- SrPd2CdAl (space group I-4m2): PET-OMat-S (machine-learned potential) volume of the conventional unit cell (10 atoms) 222.0 Å³
- Lu2Se2ClF (space group Cmcm): r2SCAN+D4 volume of the conventional unit cell (Z = 4) 576.2 Å³, volume per atom 24.01 Å³
- HgBeTe2 (space group I-42d): r2SCAN+rVV10 volume of the conventional unit cell (Z = 4) 444.8 Å³
- CdBeSSe (space group P3m1): RPBE+U volume of the conventional unit cell 88.83 Å³, number of atoms in the cell 4
- MoNi3 (space group R-3m): MACE-MPA-0 (machine-learned potential) volume of the conventional unit cell (hexagonal axes) 146.5 Å³, number of atoms in the cell 12, volume per atom 12.21 Å³
- Sr2Sn2As3Cl3 (space group Cm): MACE-MPA-0 (machine-learned potential) volume of the conventional unit cell 596.4 Å³, number of formula units Z 2
- Li2C2N2SeS (space group P1): DFT-PBEsol volume of the conventional unit cell 173.3 Å³, number of atoms in the cell 8
- Rh4Si3Sb (space group Pm): DFT-r2SCAN volume of the conventional unit cell (8 atoms) 121.0 Å³
- CoBi2SnO6 (space group R3): SevenNet-0 (machine-learned potential) volume of the conventional unit cell (hexagonal axes) 417.0 Å³, number of formula units Z 3
- Ni2P (space group P-62m): AM05 volume of the conventional unit cell (9 atoms) 96.21 Å³
- Y2BeB2O7 (space group P-42_1m): DFT-r2SCAN volume of the conventional unit cell 232.1 Å³, number of atoms in the cell 24
- RaFe2P2 (space group I4/mmm): DFT-r2SCAN volume of the conventional unit cell 202.4 Å³, number of atoms in the cell 10
- TiGeO4 (space group Cmmm): PBE+U volume of the conventional unit cell (Z = 2) 124.0 Å³
- SrYAl4 (space group F-43m): DFT (LDA) volume of the conventional unit cell (24 atoms) 495.3 Å³, volume per atom 20.64 Å³
- FePt6Zn5 (space group Immm): DFT-r2SCAN volume of the conventional unit cell 339.6 Å³, number of formula units Z 2, volume per atom 14.15 Å³
- BaFe2O(PO4)2 (space group Pnma): r2SCAN+U volume of the conventional unit cell (56 atoms) 757.7 Å³
- Sr2ZrTiO6 (space group P4/mmm): SevenNet-0 (machine-learned potential) volume of the conventional unit cell (10 atoms) 136.1 Å³
- half-Heusler MgCuSn: AM05+SOC volume of the conventional unit cell 233.6 Å³, number of atoms in the cell 12
- Pt2Ni3Pb4 (space group P3m1): DFT-PBEsol volume of the conventional unit cell (Z = 1) 168.0 Å³
- Bi2CuPdO6 (space group P21/c): DFT-r2SCAN volume of the conventional unit cell (Z = 2) 253.2 Å³
- Cs2AgSnBr5Cl (space group I4mm): DFT-PBEsol volume of the conventional unit cell (20 atoms) 649.6 Å³, volume per atom 32.48 Å³
- Cr3V2O10 (space group P1): r2SCAN+U volume of the conventional unit cell (30 atoms) 294.0 Å³
- Ti4Ir2Si3Ge (space group Amm2): DFT-r2SCAN volume of the conventional unit cell 296.2 Å³, number of formula units Z 2
- Hf2TiGeO8 (space group Cmmm): DFT-r2SCAN volume of the conventional unit cell 269.0 Å³, number of atoms in the cell 24
- In2Al2N3Sb (space group Pm): DFT-r2SCAN volume of the conventional unit cell 133.0 Å³, number of atoms in the cell 8, volume per atom 16.62 Å³
- CoRhAl6 (space group P-6m2): DFT-PBE volume of the conventional unit cell (8 atoms) 118.6 Å³
- Ca2Cu8SbAs3 (space group Amm2): DFT-PBEsol volume of the conventional unit cell 444.0 Å³, number of formula units Z 2
- hexagonal WO3 (space group P6/mmm): DFT-PBEsol volume of the conventional unit cell (12 atoms) 179.7 Å³, volume per atom 14.97 Å³
- rhombohedral BN: rev-vdW-DF2 volume of the conventional unit cell (hexagonal axes) 53.28 Å³, number of atoms in the cell 6
- LiMg4GaO6 (space group P3112): DFT-HSE06 volume of the conventional unit cell (Z = 3) 326.5 Å³
- TaWSe3Te (space group Pm): rVV10 volume of the conventional unit cell 140.6 Å³, number of formula units Z 1, volume per atom 23.43 Å³
- Tl5Te3 (space group I4/mcm): PET-OMat-S (machine-learned potential) volume of the conventional unit cell 1075 Å³, number of formula units Z 4